Computed values

Ba5Sb (space group No. 12); DFT-r2SCAN; number of electrons in occupied 5p states per Ba atom: 6.0; DOS-weighted average of E − E_F over occupied Ba 5p states: -14.80 eV; number of electrons in occupied 5s states per Sb atom: 1.9; DOS-weighted average of E − E_F over occupied Sb 5s states: -8.88 eV; number of electrons in occupied 5p states per Sb atom: 5.0; DOS-weighted average of E − E_F over occupied Sb 5p states: -2.13 eV
In4O9Sc2 (space group No. 165), substitutional Cl impurity at the O site (Cl_O), site 12g at 0.04 0.36 0.92; r2SCAN with HSE06 band edges (remark: further charges may be stable); (+/0) defect level above the top of the valence band: 3.99 eV; donor ionization energy (+/0): 0.02 eV